DFT results

1. Mn2Pt5Ga [Cmmm]: DFT-r2SCAN volume of the unit cell (Z = 2) 238.1 Å³
2. BiO4Sb [I4_1/amd, no. 141]: DFT-r2SCAN unit cell volume (Z = 4) 380.6 Å³
3. Ge4Rh6Y [P-6m2, no. 187]: DFT-r2SCAN volume of the conventional unit cell (Z = 1) 169.3 Å³
4. Ge2Ni7Si2 [P3m1, no. 156]: SevenNet-l3i5 (machine-learned potential) conventional cell volume 132.3 Å³, number of formula units Z 1, volume per atom 12.02 Å³
5. wurtzite CdS [P63mc]: MS2 unit cell volume 101.7 Å³, number of formula units Z 2, volume per atom 25.42 Å³
6. B2Al4N3As3 [P3m1]: DFT-r2SCAN unit cell volume (Z = 1) 167.4 Å³
7. Hf3Zr7TlC9Sb [P3m1]: DFT-r2SCAN unit cell volume (Z = 2) 616.1 Å³
8. LiFeRhSi3 [P-3m1]: DFT-r2SCAN unit cell volume (Z = 2) 139.8 Å³
9. O48PdSn15Ti8 [Cmm2, no. 35]: DFT-HSE06 unit-cell volume 1639 Å³, number of formula units Z 2
10. Ag2Mn3O8V [P31c, no. 159]: PBE+U volume of the conventional unit cell (Z = 2) 339.9 Å³
11. O2Si [Cc, no. 9]: MACE-MPA-0 (machine-learned potential) conventional cell volume (Z = 8) 379.9 Å³
12. SrMgPdSn2 [F222]: r²SCAN+rVV10 cell volume V 493.5 Å³, number of formula units Z 4
13. P6Sr [Fddd, no. 70]: DFT-PBEsol cell volume 1118 Å³, number of formula units Z 8
14. BeCoNiSi [P4/nmm, no. 129]: DFT-r2SCAN unit cell volume (8 atoms) 77.20 Å³, volume per atom 9.650 Å³
15. Cu2MnO4Sn [Pmn2_1, no. 31]: PBE+U volume of the unit cell (Z = 2) 218.1 Å³, volume per atom 13.63 Å³
16. thio-LISICON GeLi4S4: RPBE volume of the unit cell 716.0 Å³, number of formula units Z 4
17. PbSe2Te2Zn3 [Pmm2, no. 25]: optB88-vdW unit cell volume (Z = 1) 247.7 Å³
18. CaCo2Y2 [P-6m2, no. 187]: DFT-r2SCAN unit cell volume 135.2 Å³, number of formula units Z 1
19. O4PSc [I-4, no. 82]: MACE-MPA-0 (machine-learned potential) unit cell volume (12 atoms) 252.8 Å³
20. AsCuNa2 [Cmcm, no. 63]: DFT-r2SCAN volume of the unit cell (16 atoms) 331.5 Å³
21. CoO3Tm [Pnma, no. 62]: r²SCAN+rVV10 volume of the conventional unit cell (20 atoms) 196.2 Å³
22. HfSeTe [F-43m]: DFT-r2SCAN unit cell volume (48 atoms) 1412 Å³
23. Fe3NiSb12Yb [R-3, no. 148]: DFT-r2SCAN volume of the unit cell (hexagonal axes) 1138 Å³, number of atoms in the cell 51, volume per atom 22.32 Å³
24. Zr2Ga [I4/mcm]: vdW-DF2 conventional cell volume (Z = 4) 259.9 Å³, volume per atom 21.66 Å³
25. MgSbZr [P4/nmm, no. 129]: r²SCAN+rVV10 unit cell volume 138.4 Å³, number of atoms in the cell 6, volume per atom 23.06 Å³
26. SrMg2O3 [Immm]: DFT-r2SCAN cell volume (Z = 2) 146.3 Å³, volume per atom 12.19 Å³
27. Hf4NbS8Te2 [P3m1]: rVV10 cell volume V 355.8 Å³, number of atoms in the cell 15
28. O2RbV [Ima2, no. 46]: r²SCAN+U unit cell volume 278.6 Å³, number of formula units Z 4
29. BiNbO4 [I4_1/amd, no. 141]: DFT-PBEsol conventional cell volume 373.0 Å³, number of atoms in the cell 24
30. As5BiSi4 [P-3m1, no. 164]: r²SCAN+rVV10 cell volume V 488.6 Å³, number of formula units Z 2, volume per atom 24.43 Å³
31. I6Na3Pr [C2, no. 5]: r²SCAN+rVV10 unit-cell volume 771.4 Å³, number of atoms in the cell 20
32. Ga2P4Sr3 [C2/c, no. 15]: DFT-r2SCAN unit-cell volume (36 atoms) 898.2 Å³, volume per atom 24.95 Å³